Computed values

rMS-RPBEl gives BaOsF6 in R-3m, No. 166 (remark: another spin order may be lower) a net moment per formula unit of 2.00 μB.
PBEsol predicts that LaCo2As2 in I4/mmm has a total magnetic moment of 1.65 μB per formula unit.
r²SCAN+D4 gives Si2H5O(OH) in P21 a total spin moment per formula unit of 0.00 μB.
PBEsol predicts that MnRu2RhGa2 in C2/m, No. 12 (remark: not the ground state) has a total spin moment of 2.82 μB/formula unit.
r2SCAN gives FeCo2P6 in P21/c, No. 14 a net moment per formula unit of 0.00 μB.
r2SCAN predicts that NiPt3 in P-3m1, No. 164 (remark: the magnetic order is undecided) has a magnetic moment of 1.78 μB per formula unit.
r2SCAN predicts that rutile zinc fluoride has a net moment per formula unit of 0.00 μB.
HSE06 gives VAu2 in Cmcm a magnetic moment of 0.00 μB per formula unit.
r2SCAN gives KCuCoS2 in I-4m2, No. 119 (remark: the magnetic order is undecided) a net moment per formula unit of 0.00 μB.
PBE predicts that LaMoBO6 in P21, No. 4 has a total spin moment of 0.00 μB/formula unit.
RPBE predicts that Fe2BP3O12 in P63/m, No. 176 (remark: in its own antiferromagnetic order) has a net magnetic moment of 0.00 μB per formula unit.
r2SCAN predicts that Co3Bi in I4/mmm, No. 139 (remark: another spin order may be lower) has a net moment m per formula unit of 4.74 μB.